Crystal  Symmetry  Theory  Result
Hg2CdBr2F4  P-3m1  r2SCAN+D4  cell volume 192.5 Å³; number of atoms in the cell 9
Zn4RhZr5  P4/mmm, no. 123  PBEsol  cell volume (Z = 1) 177.2 Å³
TiNiPd2  P4/mmm  r2SCAN+rVV10  cell volume 54.15 Å³; number of formula units Z 1
4H-elemental silver  P63/mmc, no. 194  PBEsol  cell volume (4 atoms) 66.67 Å³
B2AsP  P-4m2, no. 115  r2SCAN+rVV10  cell volume (8 atoms) 100.7 Å³
GaTb4SbS9  Aea2, no. 41  optB88-vdW  cell volume (120 atoms) 2660 Å³
Ga2Ba3O6  I4/mmm, no. 139  r2SCAN  cell volume (Z = 2) 339.8 Å³
ordered La3As1.5Sb0.5Bi  C2/m, no. 12  SevenNet-l3i5 (machine-learned potential)  cell volume 793.4 Å³; number of atoms in the cell 24; volume per atom 33.06 Å³
TeSnO4  Cmmm, no. 65  SevenNet-0 (machine-learned potential)  cell volume 163.8 Å³; number of atoms in the cell 12
Dy2TeS2  P-3m1  r2SCAN  cell volume 132.2 Å³; number of formula units Z 1
CdSe  Fm-3m  SCAN  cell volume (Z = 4) 182.5 Å³; volume per atom 22.81 Å³
ScHfTaO6  P42nm  r2SCAN+D3(BJ)-ATM  cell volume (18 atoms) 216.4 Å³
MoLuO4  C2/c, no. 15  r2SCAN0  cell volume (Z = 4) 277.9 Å³
ordered Sn1.5Ge0.5SiN4  Pm, no. 6  LDA  cell volume 182.7 Å³; number of atoms in the cell 14; volume per atom 13.05 Å³
SnHgPb2Te4  P2/m, no. 10  N12  cell volume (Z = 1) 254.9 Å³
RhMg2H6  Fm-3m, no. 225  r2SCAN  cell volume (36 atoms) 285.5 Å³
Zr6O11  Pmm2, no. 25  r2SCAN  cell volume 201.8 Å³; number of formula units Z 1
Li7InO4  C2/m, no. 12  PBEsol  cell volume 301.5 Å³; number of atoms in the cell 24
orthorhombic AgCsCl2  -  HSE06  cell volume 496.8 Å³; number of atoms in the cell 16
ZnKAs  P63/mmc, no. 194  r2SCAN+rVV10  cell volume (6 atoms) 154.1 Å³; volume per atom 25.69 Å³
OsO2F  C2, no. 5  r2SCAN+rVV10  cell volume (Z = 4) 187.0 Å³; volume per atom 11.69 Å³
ordered Al2As0.5P0.5Bi  Pm, no. 6  PBE  cell volume 218.1 Å³; number of atoms in the cell 8
BaAu2F12  P-4m2  r2SCAN+D3(BJ)  cell volume (Z = 1) 252.9 Å³; volume per atom 16.86 Å³
ScCdAsSe  R3m, no. 160  SevenNet-l3i5 (machine-learned potential)  cell volume (hexagonal axes) 353.7 Å³; number of formula units Z 3
CdHg3Te4  P-43m  optB88-vdW  cell volume (8 atoms) 298.0 Å³
Al8Ag2Ni2W3Ru  Fmmm, no. 69  PBEsol  cell volume (Z = 4) 909.9 Å³; volume per atom 14.22 Å³
InB3SbAs3  Pm  PBEsol  cell volume (Z = 1) 141.6 Å³
ZnBe5Zr3  Amm2, no. 38  r2SCAN  cell volume (Z = 2) 256.0 Å³
NbVO4H  P21, no. 4  r2SCAN+rVV10  cell volume 137.6 Å³; number of atoms in the cell 14
MgZn4O5  R-3m  r2SCAN  cell volume (hexagonal axes) 289.7 Å³; number of formula units Z 3
rhenium hexafluoride  R-3, no. 148  vdW-DF2  cell volume (hexagonal axes, Z = 3) 272.7 Å³
Bi-2212 (Cu2CaSr2Bi2O8)  I4/mmm, no. 139  LDA  cell volume 406.1 Å³; number of atoms in the cell 30; volume per atom 13.54 Å³